[r2SCAN meta-GGA] Ag3MnSc3S8 (R-3m) (remark: has imaginary modes; without LO-TO splitting): ω_max(Γ) = 332 1/cm
[r2SCAN+U+rVV10 shifted to the HSE06 gap] Mg2CoCl6 (P-31m): long-wavelength refractive index = 1.75, electronic dielectric constant = 3.07, refractive index n (λ = 589 nm) = 1.78, double refraction at long wavelengths = 0.034, double refraction for 589 nm light = 0.037, Abbe value = 46
[r2SCAN with HSE06 band edges] high-temperature clinoenstatite (MgSiO3), Mg_i, at the chemical potential limit most favorable to the defect (remark: further charges may be stable): E_form (EF at midgap) = 1.57 eV
[PBEsol+DMFT] TaCoSe2 (P2_1/c), at p = 6 GPa: maximum PM-phase persistent d-shell moment = 0.265 μB, largest equal-time local magnetic moment of any d shell = 1.442 μB, ratio of the quasiparticle effective mass to the band mass = 1.374
[r2SCAN+rVV10] AgTe (C2/m): imaginary dielectric function ε2 (interband only) at 3 eV = 6.7, imaginary dielectric function ε2 (interband only) at 5 eV = 8.8
[r2SCAN meta-GGA] AgIn4SnS8 (R3m): imaginary dielectric function ε2 (interband only) at 0.5 eV = 0.78, imaginary dielectric function ε2 (interband only) at 0.75 eV = 2.5, imaginary dielectric function ε2 (interband only) at 1 eV = 0.48, imaginary dielectric function ε2 (interband only) at 1.25 eV = 1.3, imaginary dielectric function ε2 (interband only) at 1.5 eV = 0.57, imaginary dielectric function ε2 (interband only) at 2 eV = 1.0
[r2SCAN meta-GGA] CoNi6Rh2 (C2/m): d ln μ/d ln V of the magnetic moment μ = 1.13, bulk modulus under hydrostatic loading = 222 GPa
[PET-OMat-S (machine-learned potential)] Ca6As3O2 (Fmmm), P_As (8-fold site), 1 out of 9: substitutional energy = 0.00 eV
[r2SCAN meta-GGA] Mg4Rh2SnGe (P-6m2): mean Mg Bader volume = 6.7 Å^3, mean Rh Bader volume = 34.1 Å^3, mean Sn Bader volume = 26.7 Å^3, mean Ge Bader volume = 24.6 Å^3
[r2SCAN meta-GGA] V3MnO (P4/mmm): heat of formation = -0.81 eV/atom
[r2SCAN + SOC] Cr2NiPd6 (Fmmm): magnetocrystalline anisotropy K = 1.47 MJ/m³, magnetic anisotropy ΔE = 0.39 meV per magnetic atom
[MACE-MPA-0 (machine-learned potential)] CsPdO6I (P312): minimum optical phonon frequency ω_min at the Γ point (imaginary modes negative) = 14.14 1/cm
[r2SCAN+rVV10] Cs2La6N2Te7 (C2/m): heat of formation = -1.81 eV/atom
[r2SCAN meta-GGA] Sr2Au3Al4Sn (P-4m2): occupation n_5d per Au atom = 9.6, occupied Au 5d band centre relative to EF = -5.35 eV, occupation n_3p per Al atom = 2.5, occupied Al 3p band centre relative to EF = -3.00 eV, occupation n_5s per Sn atom = 1.3, occupied Sn 5s band centre relative to EF = -7.88 eV
[r2SCAN with HSE06 band edges] MgGeAs2 (I-42d), Cr on Mg's site: ZPL energy for hole capture by the -1 charge state = 1.16 eV, Franck-Condon shift dFC for capture of a hole by a center of charge -1 = 0.09 eV, photoluminescence peak energy for radiative recombination of a valence-band hole with the defect in charge state -1 = 1.06 eV, PL band width W(300 K) for hole capture by the -1 state = 0.16 eV
[r2SCAN+rVV10] Sr3Y2UP6 (C2/m), temp. 300 K: a-axis κph within one 100 nm crystallite = 5.1 W/m-K, κL along b in a single 100 nm grain = 4.6 W/m-K, phonon thermal conductivity in the c direction inside one 100 nm grain = 4.5 W/m-K